When α-calcium (Ca) is calculated with PET-OMAD-S (machine-learned potential), the mean linear thermal expansivity at 300 K is 21.02 10⁻⁶/K, the Gruneisen gamma at 300 K is 1.120, the constant-pressure heat capacity at 300 K is 24.82 J/(mol K) and the third-law entropy at 298.15 K is 41.71 J/(mol K). In the lab, it shows a linear thermal expansion coefficient of 21.6 10⁻⁶/K (273 to 294 K), a Grüneisen parameter of 1.16 (from cV/beta extrapolated to 0 K), a heat capacity of 6.29 cal/(mol K) (fcc) and a standard entropy of 41.6 J/(mol K) (298.15 K). We ran harmonic phonons (r²SCAN+U, with PBE+U's Born charges) on cubic CoBa2TeO6 (Fm-3m, #225) and found that its largest imaginary phonon frequency (r2SCAN+U, reported as negative, 0 if none) is 0 1/cm, its maximum phonon frequency (r2SCAN+U) is 709 1/cm, its centroid of the r2SCAN+U phonon DOS is 302 1/cm, its ratio of upper to lower edge of the lowest phonon band gap (r2SCAN+U, 1 if no gap) is 1.14, its r2SCAN+U ZPE is 56.1 meV per atom and its S_vib (298 K, r2SCAN+U) is 232 J/(mol K).